{"compound": "cubic ordered Ga0.75Al0.25Sb", "space_group": "P-43m", "method": "DFT (r2SCAN)", "Frohlich binding (hole) [meV]": 2, "Frohlich binding (electron) [meV]": 1}
{"compound": "orthorhombic BaGa2Se4", "space_group": "Cccm", "method": "DFT (r2SCAN)", "Frohlich binding (hole) [meV]": 44, "Frohlich binding (electron) [meV]": 25}